Calculated properties

r²SCAN+rVV10 with HSE06 band edges gives Cl on O's site in AgVO3·H2O (space group Pnma) (site 4c at 0.2 0.25 0.23) (remark: further charges may be stable) a ZPL (h⁺ capture at q = 0) of 1.85 eV, a lattice reorganization energy λ (h⁺ capture, initial q = 0) of 0.60 eV, an avg. phonon energy (h⁺ capture at q = 0) of 107 meV, an emission peak energy for radiative hole capture in charge state 0 of 1.25 eV and a luminescence band width at 300 K for capture of a hole by the defect with charge 0 of 0.61 eV.
MACE-MPA-0 (machine-learned potential) gives tetragonal MnPt4Ru5 (space group #123) (remark: not the ground state) a Hill shear modulus of 142.0 GPa, a VRH Young's modulus of 363.8 GPa, a single-crystal elastic constant C11 of 461.6 GPa, a single-crystal elastic constant C12 of 142.4 GPa, a single-crystal elastic constant C13 of 218.1 GPa and a single-crystal elastic constant C33 of 413.6 GPa.
r2SCAN meta-GGA gives a random alloy of Cu2ZnGeS1.5Se2.5 (space group I-42m) an E_mix of 7.0 meV atom⁻¹, an enthalpic interaction parameter of 0.060 eV per shared site, a mass per unit volume of 5.17 g/cm³ and an excess volume relative to Vegard's law of -0.1 %.
r²SCAN+rVV10 gives CuAs2Cl (space group R3m) a formation energy per atom of -0.27 eV/atom.
DFT (PBEsol) gives H replacing N (HN) (site 2 of 3) in rhombohedral Hf4N3 (space group #160) (8.33% H doping) a density of states N(E) averaged over approximately EF ± 0.4 eV of 0.356 states/eV per atom.
r²SCAN+SOC gives trigonal CuLuS2 (space group #156) a Seebeck coefficient α at 900 K without doping of -157 uV/K.
r2SCAN meta-GGA gives monoclinic AlCs3O3 (space group #14) (T = 300 K) a cubic anharmonicity of the forces at classical thermal amplitudes as a percentage of the harmonic term of 19, a % of heat-carrying phonon scattering from 4ph processes of 18 and a coherences' conductivity κC as a percentage of total lattice thermal conductivity of 41.
PBEsol+DMFT gives trigonal C4TaTi2V3 (space group #164) (under 16 GPa) a largest lasting magnetic moment of any d shell in the paramagnetic regime of 0.459 Bohr magnetons, a largest unscreened (instantaneous) d-shell local moment of 1.826 Bohr magnetons and a mass enhancement factor of 1.397.
r2SCAN meta-GGA gives the (001) surface of Cu2ZrTe3 (space group C2/m) (14.3 Å film) a density of states N(E) averaged over approximately EF ± 0.2 eV of 0.064 states/eV per atom.
r²SCAN+U gives monoclinic Mg10Mn2O15V3 (space group #8) an E of 285 GPa.
r2SCAN meta-GGA predicts that Gd2Pt (space group Pnma) has an absorption cross section per unit volume of a small sphere in water from 400 to 700 nm of 21 μm²/μm³ and an absorption cross section per unit volume of a small sphere in water from 700 to 1350 nm of 5.9 μm²/μm³.
r2SCAN meta-GGA predicts that monoclinic AlLi6Sb3 (space group #11) has an E_hull of 75 meV atom⁻¹, a cohesive energy of 2.65 eV/atom, a mass per unit volume of 3.34 g/cm³ and a formation energy with SOC of -0.583 eV/atom.